Calculated properties

compound  symmetry  theory  cell volume [Å³]  number of atoms in the cell
Mg7FeV6O14  P-1  r²SCAN+U  270.8  28